Calculated properties

| Formula | Space group | Case | Theory | Remark | Work function φ [eV] |
|---|---|---|---|---|---|
| V₂CAs MAX phase | - | (0001)-oriented surface, half a layer of As termination above V | r2SCAN | - | 5.46 |
| ZrWCo | Imma, orthorhombic | (101)-oriented surface | r2SCAN | - | 3.05 |
| Cr₈Ru | I4/mmm, tetragonal | (110)-oriented surface, 6.0 Å slab | r2SCAN | doubtful: the cells may be in different spin or electronic states, so their differences needn't come from the stated change | 4.77 |
| Fe3Al | Fm-3m | (331) surface | r2SCAN | - | 4.33 |
| C15 GdRh₂ | - | (100)-oriented surface, 2 Rh termination above Gd | r2SCAN | - | 4.24 |
| CuInGa₃ | P2₁/m, monoclinic | (010)-oriented surface, 5.8 Å slab | HSEsol | - | 4.49 |
| Mg₁₇GaAl₁₁ | Cm, monoclinic | (110)-oriented surface, half a layer of Mg termination above GaAl | r2SCAN | - | 3.81 |
| MgZr | - | (001) film, about 10 Å thick ({100} on the underlying cubic axes) | HSE06 | - | 3.44 |
| SrNi₂B₂ | Cmcm, orthorhombic | (111)-oriented surface, B termination above Ni | r2SCAN | - | 3.83 |
| Pd₄CuSn | C2/m, monoclinic | (010)-oriented surface, 8.6 Å slab | PBEsol | - | 4.57 |
| MnSnSb₂O₈ | Cmmm, orthorhombic | (001)-oriented surface, half a layer of SbO₂ termination above SnO₂ | r2SCAN | - | 5.77 |
| Sc₃As₂Te | P6₃/mmc, hexagonal | (101̄0)-oriented surface, 0.5 Te (out of ScTe) termination above Sc (out of ScAs), As (out of ScAs), ScTe₀.₅ (out of ScTe) and ScAs | r2SCAN | - | 3.79 |
| TiFe₆Al₆ | Immm, orthorhombic | (101)-oriented surface, 2 Al termination above 4 Fe | r2SCAN | - | 4.43 |
| SrMg₂Au₄ | I4/mmm, tetragonal | (101)-oriented surface | r2SCAN | - | 4.18 |
| ZnVSF5 | P-1 | (010) surface, ending in 3 F over V | r2SCAN | - | 6.99 |
| Pd₂ZnIn | Fm3̄m, cubic | (110)-oriented surface, 6.7 Å slab | r2SCAN | - | 4.59 |
| SrAg₂Al₃ | P6/mmm, hexagonal | (101̄1)-oriented surface, half a layer of Ag termination above SrAl₂ | r2SCAN | - | 3.50 |
| NaCa₃Mn₈Si₈ | P4/mmm, tetragonal | (113)-oriented surface | PBEsol | - | 3.77 |
| CuGe₂As₃ | Cc, monoclinic | (010)-oriented surface | r2SCAN | - | 4.77 |
| Co₃Si | I4/mcm, tetragonal | (101)-oriented surface | r2SCAN | - | 4.84 |
| CoRu₇ | P6̄m2, hexagonal | (0001)-oriented surface, 4 Ru termination above CoRu₃ | r2SCAN | - | 5.00 |
| Mg₂Ag | I4/mmm, tetragonal | (103)-oriented surface | r2SCAN | - | 3.96 |
| ErCuGe | P6₃mc, hexagonal | (0001)-oriented surface, Er termination above Ge | r2SCAN | - | 3.67 |
| α′-FeCo | - | (111)-oriented surface, half a layer of Fe termination above Co | r2SCAN | - | 4.09 |
| PdCo₂Ta₄Se₁₂ | C2/m, monoclinic | atomically thin sheet, 2 ML | rVV10 | - | 5.26 |
| Ti₄O₃N | Pm3̄m, cubic | (210)-oriented surface, Ti₂ON termination above Ti₂O₂ | r2SCAN | - | 3.16 |
| MgIn | P4/mmm, tetragonal | (101)-oriented surface | r²SCAN+rVV10 | - | 3.85 |
| Ti₄P₃ | I4̄3d, cubic | (100)-oriented surface, half a layer of Ti termination above 2 P | r2SCAN | - | 4.17 |
| InNbS₂ | P6̄m2, hexagonal | (0001)-oriented surface | r²SCAN+rVV10 | - | 3.67 |
| Z-phase CrTaN | P4/nmm, tetragonal | (001)-oriented surface | r2SCAN | - | 2.66 |
| Th₂In | I4/mcm, tetragonal | (111)-oriented surface | r2SCAN | - | 3.46 |
| SrAlGe | P6̄m2, hexagonal | (101̄1)-oriented surface, Al termination above Sr | r2SCAN | - | 3.49 |